Task: estimate the AM05 result for Y2HfN3 [P-3m1].
Answer: cell volume V 78.46 Å³ and number of formula units Z 1

Task: estimate the r2SCAN+rVV10 result for triclinic BaHPO4·H2O [P1].
Answer: cell volume V (10 atoms) 111.9 Å³

Q: What does PBEsol give for cubic Co21Si2C6 [Fm-3m]?
A: The cell volume V is 1043 Å³ and the number of formula units Z is 4.

Q: What does PBEsol give for IrSi [F-43m]?
A: The cell volume V (8 atoms) is 149.2 Å³.

Task: estimate the r2SCAN+SOC result for tetragonal BaCdTiSe4 [P4/nbm].
Answer: cell volume V 449.3 Å³, number of formula units Z 2 and volume per atom 32.09 Å³

Task: estimate the r2SCAN result for tetragonal Nd4Ru3OsSi4 [P-4m2].
Answer: cell volume V 247.7 Å³, number of formula units Z 1 and volume per atom 20.64 Å³

Q: What does r2SCAN give for tetragonal Ba2SmCu3O6 [P4/mmm]?
A: The cell volume V (Z = 1) is 178.7 Å³.

Task: estimate the PBEsol result for rhombohedral cesium iodate [R3m].
Answer: cell volume V (hexagonal axes) 294.9 Å³ and number of atoms in the cell 15

Task: estimate the r2SCANh result for cubic PbIn7Ga24N32 [P-43m].
Answer: cell volume V 790.4 Å³ and number of atoms in the cell 64

Q: What does r2SCAN give for Bi4CuCoO8 [P2/c]?
A: The cell volume V is 417.8 Å³ and the number of formula units Z is 2.

Q: What does PBEsol give for rhombohedral LiCa2AgF6 [R3]?
A: The cell volume V (hexagonal axes, 30 atoms) is 419.7 Å³ and the volume per atom is 13.99 Å³.

Q: What does PBEsol give for tetragonal ordered CaGe0.5Si0.5N2 [I-4]?
A: The cell volume V is 199.2 Å³ and the number of atoms in the cell is 16.

Task: estimate the LDA result for rhombohedral YCuOSe [R-3m].
Answer: cell volume V (hexagonal axes, Z = 6) 377.8 Å³ and volume per atom 15.74 Å³

Task: estimate the r2SCAN result for GdAg8Hg15CdGa7S32 [P1].
Answer: cell volume V 1539 Å³, number of atoms in the cell 64 and volume per atom 24.05 Å³

Task: estimate the PBEsol result for hexagonal K6AgAuO2 [P-6m2].
Answer: cell volume V 307.5 Å³ and number of formula units Z 1

Q: What does r2SCAN give for cubic K6ZnGa4Ge17Si12 [F-43m]?
A: The cell volume V is 3547 Å³, the number of atoms in the cell is 160 and the volume per atom is 22.17 Å³.

Q: What does r2SCAN give for hexagonal CaNi2Zn3 [P6/mmm]?
A: The cell volume V is 92.22 Å³ and the number of formula units Z is 1.

Task: estimate the HSE06 result for Na2LiPS4 [I-4].
Answer: cell volume V 343.8 Å³ and number of atoms in the cell 16

Task: estimate the rMS-RPBEl result for monoclinic InAl4BAs6 [Cm].
Answer: cell volume V 544.0 Å³ and number of formula units Z 2

Q: What does PET-MAD-S 1.6 (machine-learned potential) give for tetragonal AgRa2ReS4O2 [I4/mmm]?
A: The cell volume V is 450.4 Å³ and the number of atoms in the cell is 20.

Task: estimate the SG4 result for trigonal Zr3AlC2N2 [P3m1].
Answer: cell volume V (Z = 1) 109.2 Å³ and volume per atom 13.65 Å³

Task: estimate the r2SCAN+D4 result for tetragonal Hf3Te2 [I4/mmm].
Answer: cell volume V (10 atoms) 251.8 Å³

Q: What does r2SCAN give for orthorhombic Nb6GaC4 [Cmcm]?
A: The cell volume V is 571.1 Å³ and the number of formula units Z is 4.

Q: What does LDA give for AlB2-type niobium diboride [P6/mmm]?
A: The cell volume V is 26.83 Å³, the number of formula units Z is 1 and the volume per atom is 8.944 Å³.

Q: What does r2SCAN+rVV10 give for tetragonal FeMoS4Cl [P4/nmm]?
A: The cell volume V (Z = 2) is 353.7 Å³.

Task: estimate the r2SCAN result for tetragonal Sr2As [I4/mmm].
Answer: cell volume V 394.7 Å³, number of atoms in the cell 12 and volume per atom 32.90 Å³

Q: What does LDA give for tetragonal Si2GeC [P-4m2]?
A: The cell volume V (4 atoms) is 58.91 Å³.

Q: What does PBEsol give for orthorhombic In4S4TeSe [Imm2]?
A: The cell volume V is 616.1 Å³ and the number of formula units Z is 2.

Q: What does TM give for marcasite-type iron diselenide [Pnnm]?
A: The cell volume V is 96.51 Å³ and the number of formula units Z is 2.

Q: What does GFN1-xTB (tight binding) give for zincblende Sn0.5Ge0.5?
A: The cell volume V (8 atoms) is 226.2 Å³ and the volume per atom is 28.27 Å³.

Q: What does r2SCAN give for hexagonal Ru5B2 [P6_3/mmc]?
A: The cell volume V is 162.3 Å³ and the number of formula units Z is 2.

Task: estimate the r2SCAN result for tetragonal Nb5Ga2As [I4/mcm].
Answer: cell volume V (Z = 4) 536.3 Å³